Calculated properties

formula	space group	theory	result
willemite-II Si3N4	I-43d	DFT (PBE)	cell volume (Z = 4) 273.6 Å³
L12 ZnPt3	-	r2SCAN meta-GGA	cell volume 59.10 Å³; number of formula units Z 1; volume per atom 14.77 Å³
HfPt7	Fm-3m, No. 225	SCAN	cell volume (32 atoms) 485.2 Å³; volume per atom 15.16 Å³
Cs2Hg3I8	Cm	DFT (PBE)	cell volume (Z = 2) 1369 Å³